Computed values

We ran HSE06 on ScAgCd2 (space group Fm-3m) and found that its conventional cell volume (Z = 4) is 320.6 Å³ and its volume per atom is 20.04 Å³.
When CsNaI2 (space group P4/nmm) is calculated with PET-MAD-S 1.6 (machine-learned potential), the unit cell volume (8 atoms) is 378.7 Å³.
When MnSi₄Te₂ (space group P-3m1, #164) is calculated with r2SCAN+rVV10, the unit cell volume is 164.4 Å³ and the number of atoms in the cell is 7.
We ran r2SCAN on TaVC (space group P3m1, #156) and found that its unit cell volume is 37.18 Å³ and its number of atoms in the cell is 3.
We ran PBEsol on CoNi₂Pd (space group P3m1, #156) and found that its unit cell volume is 46.62 Å³ and its number of formula units Z is 1.
We ran r2SCAN+D3(BJ) on InBr₃ (space group P2₁/c, #14) and found that its conventional cell volume is 548.3 Å³ and its number of formula units Z is 4.
When 1T-TiTe₂ (space group P-3m1, #164) is calculated with r2SCAN+D3(BJ), the volume of the conventional unit cell (Z = 1) is 80.96 Å³.
We ran r2SCAN on Rb₆CuSi₂O₈ (space group P-1, #2) and found that its cell volume V (17 atoms) is 323.3 Å³ and its volume per atom is 19.02 Å³.
We ran rVV10 on 1T-CrSe₂ and found that its cell volume V is 62.60 Å³, its number of atoms in the cell is 3 and its volume per atom is 20.87 Å³.
When Au₄Ni₃ (space group Cm, #8) is calculated with PET-OMat-S (machine-learned potential), the unit cell volume (14 atoms) is 209.0 Å³.
We ran PBEsol on rutile-type MnF₂ and found that its cell volume V (Z = 2) is 77.10 Å³.
When K₂NaP (space group P6₃mc, #186) is calculated with SevenNet-0 (machine-learned potential), the unit cell volume is 259.8 Å³ and the number of atoms in the cell is 8.
We ran HSE06 on SnMoO₄ (space group I4₁md, #109) (remark: not the ground state) and found that its cell volume V (24 atoms) is 280.3 Å³.
When Be2TeSe (space group I-42d) is calculated with r2SCAN+rVV10, the unit-cell volume is 315.4 Å³ and the number of formula units Z is 4.
When Ta₄Nb₂Mo (space group Cmmm, #65) is calculated with HSE12, the unit-cell volume is 252.1 Å³, the number of formula units Z is 2 and the volume per atom is 18.01 Å³.
When CdZn₂O₃ (space group I-4m2, #119) is calculated with PBEsol, the volume of the unit cell is 158.1 Å³ and the number of atoms in the cell is 12.
When SrRhTl₆ (space group P4/mmm, #123) is calculated with r2SCAN, the unit cell volume (8 atoms) is 230.0 Å³.
When AlPS₄ (space group I222, #23) is calculated with HSE06+D3, the unit cell volume is 312.7 Å³ and the number of formula units Z is 2.
We ran r2SCAN on half-Heusler ZrPtSn and found that its volume of the conventional unit cell (Z = 4) is 259.6 Å³.
When PdMoF5 (space group Amm2) is calculated with r2SCAN+U, the unit cell volume is 234.6 Å³, the number of atoms in the cell is 14 and the volume per atom is 16.76 Å³.
We ran PBE on B1 YTe and found that its cell volume V is 234.7 Å³ and its number of atoms in the cell is 8.
We ran PBEsol on delta-TiN and found that its conventional cell volume (Z = 4) is 74.42 Å³ and its volume per atom is 9.303 Å³.
When Ti₂Ru₅Ir (space group Amm2, #38) is calculated with HSEsol, the volume of the unit cell (Z = 2) is 216.9 Å³ and the volume per atom is 13.56 Å³.
When Ni₂PdCd₂Zn (space group P4/mmm, #123) is calculated with r2SCAN, the volume of the unit cell (Z = 1) is 86.28 Å³ and the volume per atom is 14.38 Å³.